Simulation summary

optB88-vdW+U gives Zn8SeTe7 in Pmm2 a unit cell volume of 451.6 Å³ and a number of formula units Z of 1.
revTPSS predicts that Os2RbO6 in Fd-3m has a unit cell volume (Z = 8) of 1054 Å³ and a volume per atom of 14.64 Å³.
r²SCAN+D3(BJ) gives Al2PAs in P3m1 a unit cell volume of 85.85 Å³ and a number of formula units Z of 1.
rVV10 predicts that C12H8Br2AgN4 in P-1 has a volume of the unit cell (Z = 1) of 335.8 Å³.
DFT-LDA predicts that NiMnCoFe3 in P4mm has a unit cell volume of 59.38 Å³, a number of atoms in the cell of 6 and a volume per atom of 9.897 Å³.
DFT (r2SCAN) gives PbCs2Ge in I41cd a unit cell volume of 2835 Å³ and a number of atoms in the cell of 64.
r²SCAN+rVV10 predicts that Tl3Y6O2 in I4/mmm has a conventional cell volume of 530.4 Å³ and a number of formula units Z of 2.
hybrid DFT (HSE06) gives Cd2OTe in I-42d a conventional cell volume of 381.0 Å³ and a number of atoms in the cell of 16.